Task: estimate the r²SCAN result for SrAg11 (I41/amd, no. 141).
Answer: unit-cell volume 948.5 Å³, number of formula units Z 4 and volume per atom 19.76 Å³

Task: estimate the GGA-PBEsol result for Fr2HfH6 (P-3m1, no. 164).
Answer: unit-cell volume 173.1 Å³, number of formula units Z 1 and volume per atom 19.23 Å³